Computed values

Crystal & Symmetry & Functional & Result \\
\hline
GaAg$_{2}$Mg$_{2}$ & C2/m & r2SCAN & interband ε$_{2}$ at 3 eV 10; interband ε$_{2}$ at 5 eV 2.5 \\
HfNiRuAl & F-43m & r2SCAN & interband ε$_{2}$ at 0.5 eV 33; interband ε$_{2}$ at 0.75 eV 39; interband ε$_{2}$ at 1 eV 20; interband ε$_{2}$ at 1.25 eV 18; interband ε$_{2}$ at 1.5 eV 18; interband ε$_{2}$ at 2 eV 14 \\
Sn$_{2}$MnTa$_{6}$ & P$\bar{6}$2m & r2SCAN & interband ε$_{2}$ at 0.5 eV 66; interband ε$_{2}$ at 0.75 eV 46; interband ε$_{2}$ at 1 eV 37; interband ε$_{2}$ at 1.25 eV 30; interband ε$_{2}$ at 1.5 eV 31; interband ε$_{2}$ at 2 eV 24 \\
InTaPd$_{2}$ & P4/mmm & r2SCAN & interband ε$_{2}$ at 3 eV 13; interband ε$_{2}$ at 5 eV 11 \\